First-principles data

crystal  space group  method  unit cell volume [Å³]  number of atoms in the cell
Rb<sub>2</sub>HgS<sub>2</sub>  I4/mmm, no. 139  r²SCAN  380.2  10